DFT results

r²SCAN+U predicts that triclinic Ba2 Np1 O6 U1 (P$\bar{1}$, no. 2) has an energy above hull of 0.0 meV/atom and a density of 8.16 g/cm³.
DFT-r2SCAN gives orthorhombic Er1 Ga1 Pd1 (Pnma, no. 62) a mean Bader charge (Er) of 1.61 e, a mean Bader charge (Pd) of -1.36 e and a mean Bader charge (Ga) of -0.25 e.